First-principles data

At the r²SCAN+U level, La4Co3FeO12 in P-1 shows a mean electron effective mass of 3.70 m_e.
At the r²SCAN+rVV10 level, K₃Ac₂InS₆ in C2/m, no. 12 shows a mean electron effective mass of 0.66 m_e.
At the r²SCAN+rVV10 level, C18H15FO in Pc shows a mean electron effective mass of 22.00 m_e.
At the r2SCAN level, Cu4SnP10 in R3m shows a mean electron effective mass of 0.22 m_e.
According to PBEsol, K₂Au₂ZrTe₄ in C2, no. 5 (remark: doubtful: the gap is so narrow that the bands may be inverted) has a mean electron effective mass of 4.12 m_e.
According to r²SCAN+rVV10, C₅H₆ClNO₅ in P-1, no. 2 has a mean electron effective mass of 3.30 m_e.
According to r²SCAN+rVV10, Tl₂In₃I₅ in C2/m, no. 12 has a mean electron effective mass of 0.30 m_e.
According to r²SCAN+rVV10, SrCa₂SnTe₄ in P2/m, no. 10 has a mean electron effective mass of 0.39 m_e.
At the WC level, MgSnAsP in I212121 shows a mean electron effective mass of 0.08 m_e.
At the r²SCAN+rVV10 level, CsGdTe2 in R-3m shows a mean electron effective mass of 0.55 m_e.
At the PBEsol level, CsTlCu2Br2Cl2 in C2 (remark: doubtful) shows a mean electron effective mass of 2.50 m_e.
At the r2SCAN level, PZT 50/50 (Pb₂ZrTiO₆) in Cm, no. 8 (remark: doubtful) shows a mean electron effective mass of 1.01 m_e.
According to r2SCAN, Ta8O13(SO4)8 in R-3 has a mean electron effective mass of 8.00 m_e.
According to r²SCAN+rVV10, BaGa₂Te₄ in Cccm, no. 66 has a mean electron effective mass of 0.26 m_e.
At the r2SCAN level, CdHgZn₂Se₃Te in P1, no. 1 shows a mean electron effective mass of 0.08 m_e.
According to r2SCAN, Sr₂Bi₂O₅ in Pnma, no. 62 has a mean electron effective mass of 0.56 m_e.